{"formula": "BaB2S6", "sg": "#64", "case": "evaluated at temperature T = 600 K", "xc": "DFT-r2SCAN", "phonon frequency at which cumulative κ_lat reaches 50% of the total [1/cm]": 56, "phonon frequency at which cumulative κ_lat reaches 90% of the total [1/cm]": 289}
{"formula": "AcPdScTe3", "sg": "#11", "xc": "r2SCAN+rVV10", "N(E_F) with SOC [per eV per atom]": 0.05}
{"formula": "RbHS", "sg": "#63", "case": "-1% (001) biaxial strain", "xc": "r2SCAN+D3(BJ)", "strain energy E_s [meV/atom]": 0.368, "mean in-plane stress σ_∥ (positive = tensile) [GPa]": -0.238}
{"formula": "TlIF", "sg": "P21/c", "xc": "r2SCAN+rVV10", "d_NN(Tl–F) [angstrom]": 2.50, "d_NN(I–F) [angstrom]": 2.59}
{"formula": "Bi5FeTi3O15", "sg": "P21", "xc": "r2SCAN+U", "E_above_hull [meV/atom]": 10, "theoretical density [g/cc]": 8.00, "E_form (SOC) [eV/atom]": -2.047}
{"formula": "BiMgO(PO4)", "sg": "#14", "case": "evaluated at temperature T = 300 K", "xc": "DFT-r2SCAN", "frequency at 50% cumulative lattice thermal conductivity for 100 nm grains [1/cm]": 52, "frequency at 90% cumulative lattice thermal conductivity for 100 nm grains [1/cm]": 253}
{"formula": "AgBC4N4", "sg": "#215", "case": "+1.6% axial strain in the [001] direction", "xc": "DFT-PBEsol", "cell volume per atom [Å³ per atom]": 18.4}
{"formula": "LiCdWF8", "sg": "#82", "xc": "r2SCAN+U", "E_above_hull [meV/atom]": 19, "theoretical density [g/cc]": 5.76}